Simulation summary

With r2SCAN meta-GGA, we obtain for La2ScGaO6 (P21/c) (at 300 K) a frequency below which phonons contribute 50% of κ<sub>L</sub> of 54 cm^-1 and a frequency below which phonons contribute 90% of κ<sub>L</sub> of 184 cm^-1.
With r2SCAN meta-GGA, we obtain for CsNp(PO<sub>4</sub>)<sub>2</sub> (P-3, #147) (300 K) a frequency below which phonons contribute 50% of κ<sub>L</sub> of 38 cm^-1 and a frequency below which phonons contribute 90% of κ<sub>L</sub> of 309 cm^-1.
Calculations on AlCr<sub>5</sub>Se<sub>8</sub> (F-43m, #216) (300 K) with r2SCAN meta-GGA yield a frequency below which phonons contribute 50% of κ<sub>L</sub> of 41 cm^-1 and a frequency below which phonons contribute 90% of κ<sub>L</sub> of 97 cm^-1.
Calculations on pseudocubic Si3P4 (P-43m) (at 600 K) with r2SCAN meta-GGA yield a frequency below which phonons contribute 50% of κ<sub>L</sub> of 105 cm^-1 and a frequency below which phonons contribute 90% of κ<sub>L</sub> of 208 cm^-1.
With r2SCAN+U, we obtain for Cu2GaCrO4 (P-3m1) (at 300 K) a frequency below which phonons contribute 50% of κ<sub>L</sub> of 69 cm^-1 and a frequency below which phonons contribute 90% of κ<sub>L</sub> of 217 cm^-1.
Calculations on CaCo(CO3)2 (R-3) (at 300 K) with r2SCAN+U yield a frequency below which phonons contribute 50% of κ<sub>L</sub> of 82 cm^-1 and a frequency below which phonons contribute 90% of κ<sub>L</sub> of 201 cm^-1.
Calculations on Cu<sub>2</sub>GaBS<sub>4</sub> (I-4, #82) (600 K) with r2SCAN meta-GGA yield a frequency below which phonons contribute 50% of κ<sub>L</sub> of 48 cm^-1 and a frequency below which phonons contribute 90% of κ<sub>L</sub> of 80 cm^-1.
Calculations on Sc2Se3 (C2/m) (at 300 K) with r2SCAN meta-GGA yield a frequency below which phonons contribute 50% of κ<sub>L</sub> of 53 cm^-1 and a frequency below which phonons contribute 90% of κ<sub>L</sub> of 134 cm^-1.
With r2SCAN+rVV10, we obtain for BaSr<sub>4</sub>Te<sub>5</sub> (I4/mmm, #139) (600 K) a frequency below which phonons contribute 50% of κ<sub>L</sub> of 52 cm^-1 and a frequency below which phonons contribute 90% of κ<sub>L</sub> of 85 cm^-1.
Calculations on Ti<sub>2</sub>Ge<sub>3</sub>Si (C222<sub>1</sub>, #20) (600 K) with r2SCAN meta-GGA yield a frequency below which phonons contribute 50% of κ<sub>L</sub> of 62 cm^-1 and a frequency below which phonons contribute 90% of κ<sub>L</sub> of 154 cm^-1.
With r2SCAN+U, we obtain for CaY<sub>3</sub>Mn<sub>4</sub>O<sub>12</sub> (Pm, #6) (600 K) a frequency below which phonons contribute 50% of κ<sub>L</sub> of 78 cm^-1 and a frequency below which phonons contribute 90% of κ<sub>L</sub> of 327 cm^-1.
Calculations on ε-VO(PO4) (Cc) (at 300 K) with r2SCAN meta-GGA yield a frequency below which phonons contribute 50% of κ<sub>L</sub> of 72 cm^-1 and a frequency below which phonons contribute 90% of κ<sub>L</sub> of 281 cm^-1.